First-principles data

At the r²SCAN level, Mo4TcSiB2 (No. 140) shows a density of 8.91 g/cm³, an energy above competing phases of 29 meV/atom, a cohesive energy of 6.13 eV/atom and a states at Fermi level of 0.68 per eV per atom.